First-principles data

When Ba2ZnIn [Fm-3m] is calculated with DFT (r2SCAN) (remark: metallic, and in good metals electrons carry most of the heat), the ratio of bulk modulus to shear modulus is 1.62, the longitudinal wave velocity is 2.91 km s⁻¹, the v_t is 1.69 km s⁻¹, the Debye sound velocity v_D is 1.88 km s⁻¹, the characteristic Debye temperature Θ is 168 K and the minimum lattice contribution to the thermal conductivity is 0.32 W/(m K).

We ran DFT (r2SCAN) on cubic Sc4CoAg [F-43m] and found that its Sc–Co nearest-neighbor distance is 2.55 angstrom, its nearest-neighbour spacing d(Ag–Ag) is 2.90 angstrom and its Sc–Ag nearest-neighbor distance is 2.95 angstrom.

We ran r²SCAN with HSE06 band edges on Rb vacancy in RbH2I3O9 [P1] (site 1a at 0 0 0, in equilibrium with the phases into which the crystal would decompose) (remark: further charges may be stable) and found that its formation energy (charge 0, Fermi level at VBM) is 1.43 eV and its formation energy (charge -1, Fermi level at VBM) is 2.48 eV.

When Tl2InGaTe4 [I-42m] is calculated with r²SCAN+rVV10, the total magnetic moment per atom is 0.00 μ_B/atom.